Computed values

1. tetragonal MgP3Rh4Sr2 (space group P-4m2): r2SCAN g(E_F) 0.41 per eV per atom
2. rhombohedral vanadium disulfide (space group R3m), -3.6% uniaxial deformation along [1-100]: PBEsol+SOC DOS within ~0.2 eV of E_F 0.641 states/eV per atom, maximum local spin moment 0.611 Bohr magnetons, largest absolute orbital contribution to an atom's magnetic moment 0.001 Bohr magnetons
3. KNaGdNbO5 (space group P4/nmm): r2SCAN axial strain ε_a (%) at a volume strain of 1% 0.25, percentage change in lattice constant c for a volume change of 1% 0.51
4. monoclinic BaCu2GeS2Se2 (space group C2): DD-r2SCANH with spin-orbit coupling E_g^dir − E_g (DD-r2SCANH) 0.00 eV
5. tetragonal MgSnTa (space group P4/nmm): r2SCAN mean net atomic charge of Mg from Bader analysis 1.56 e, mean net atomic charge of Ta from Bader analysis 0.06 e, mean net atomic charge of Sn from Bader analysis -1.63 e
6. rhombohedral Mn3Pd5Sn2 (space group R-3m): r2SCAN Mn 3d partial density of states at the Fermi level per eV per Mn atom 0.28, Pd 4d partial density of states at the Fermi level per eV per Pd atom 0.23, Sn 5s partial density of states at the Fermi level per eV per Sn atom 0.071, Sn 5p partial density of states at the Fermi level per eV per Sn atom 0.53
7. (1 0 0)-oriented monoclinic LaN2O3Sr2V surface (space group P21/c): r2SCAN non-dissociative H2 adsorption energy with the r2SCAN functional -0.13 eV
8. interstitial H at the type-A CoSi2(111)/Si(111) interface, impurity sheet density 1.95×10¹⁴ cm⁻²: r2SCAN (remark: an idealized interface; this method failed its lab check) Δφ_Bn, doped minus clean interface 0.03 eV